Calculations on valence-band holes in MgSe2O5 in Pbcn with r2SCAN with spin–orbit coupling yield a Seebeck coefficient at 300 K and a carrier concentration of 1e+18 cm⁻³ of 566 uV/K, a Seebeck coefficient at 300 K and a carrier concentration of 1e+19 cm⁻³ of 369 uV/K, a Seebeck coefficient at 300 K and a carrier concentration of 1e+20 cm⁻³ of 182 uV/K and a Seebeck coefficient at 300 K and a carrier concentration of 1e+21 cm⁻³ of 53 uV/K.

With DFT (r2SCAN), we obtain for GeSiC in Ima2 an atomic volume of 13.6 Å³/atom.

Calculations on TiCaSb2 in R3m with MACE-MPA-0 (machine-learned potential) yield a min. optical phonon freq. at Γ (imag. as negative) of 92.08 cm-1.

With hybrid DFT (HSE06), we obtain for ScRbO2 in P63/mmc (temperature: 300) a HSE06 lattice thermal conductivity κ_lat in the c direction at 300 K from the phonon Boltzmann equation of 6.66 W/m-K.

Calculations on LiNbO3-type PbZnO3 in R3c with HSE06 with spin–orbit coupling yield an undoped electrical conductivity over relaxation time along the a axis at 900 K of 0.011 ×10¹⁸ per Ω m s and a σ_c/τ (undoped, 900 K) of 0.011 ×10¹⁸ per Ω m s.

Calculations on VCr2 in I4/mmm with PET-OMAD-S (machine-learned potential) yield an atomic volume of 11.6 Å³/atom.

Calculations on tetragonal Na2HgO2(110)/cubic GaAs(110) with r2SCAN+rVV10 with HSE06 band edges yield a hole barrier from Na2HgO2 into GaAs of -2.78 eV and an electron barrier from GaAs into Na2HgO2 of -1.30 eV.

With DFT (r2SCAN), we obtain for MnCr6V5 in Cmmm a theoretical bandgap of 0.00 eV.

Calculations on Fe2TlLiI8 in C2/m with r2SCAN+U+rVV10 yield a max. atomic-sphere spin moment m_s of 3.82 μ_B.

Calculations on ordered Hf0.5Zr0.5SiC2 in P3m1 ((0001)-plane biaxial strain: +4.5%) with ωB97X yield a theoretical bandgap of 6.45 eV.

With DFT (LDA), we obtain for ErSi in Cmcm a formation energy from the elements of -0.90 eV per atom.

With DFT (PBEsol), we obtain for GaAlIn2NAs3 in Pmm2 an electronic density of states near the Fermi level (within about 0.2 eV) of 0.058 states/eV per atom.